optB88-vdW predicts that a Hf substitutional on Bi in LiSn₂BiSe₄ (P2/m, No. 10) (substitution level 1/4) (remark: doubtful: it includes the strain energy of another functional's geometry) has a ΔE_sub of -2.03 eV.
PBEsol predicts that S substituting for O (site 1 of 2) in Ba2SrO3 (Fddd) (1 in 12) has a ΔE_sub of 1.63 eV.
r2SCAN gives a Te substitutional on P (next to 4 In) in ordered In₀.₅Ga₀.₅P (P4̄m2, No. 115) (substitution level 1/12) a ΔE_sub of 1.34 eV.
r2SCAN gives a Zn substitutional on Ga (site 1 of 7) in Ga₇P₂Sb₅ (Cm, No. 8) (substitution level 1/21) a ΔE_sub of 0.52 eV.
PBEsol gives a Sb substitutional on Si (site 2 of 2) in BaSrMg₂Si₂ (P4mm, No. 99) (substitution level 1/16) a ΔE_sub of -0.98 eV.
LDA predicts that an I substitutional on Se in skippenite (Bi₂Se₂Te) (R3̄m, No. 166) (substitution level 1/14) (remark: doubtful: it includes the strain energy of another functional's geometry) has a ΔE_sub of -0.17 eV.
vdW-DF3-opt1 predicts that a Te substitutional on Sb in InGaPSb (P3m1, No. 156) (substitution level 1/9) (remark: doubtful: it includes the strain energy of another functional's geometry) has a ΔE_sub of 0.04 eV.
SevenNet-0 (machine-learned potential) predicts that Br substituting for Se in Sn4SeTe3 (Cmmm) (1 in 4) has a ΔE_sub of -0.44 eV.
r2SCAN gives a Sn substitutional on Ga (site 1 of 5) in Ga₅Al₂As₅Sb₂ (P1, No. 1) (substitution level 1/10) (remark: doubtful) a ΔE_sub of 1.41 eV.
PBEsol predicts that Ge substituting for Al in Ca4Zn2Al (R-3m) (1 in 4) has a ΔE_sub of -0.84 eV.
WC predicts that a Se substitutional on Si in 2H-SiC (substitution level 1/18) (remark: doubtful: it includes the strain energy of another functional's geometry) has a ΔE_sub of 5.87 eV.
LDA gives an Y substitutional on Ca in Ca₂SiS₄ (Fddd, No. 70) (substitution level 1/8) (remark: doubtful: it includes the strain energy of another functional's geometry) a ΔE_sub of 0.89 eV.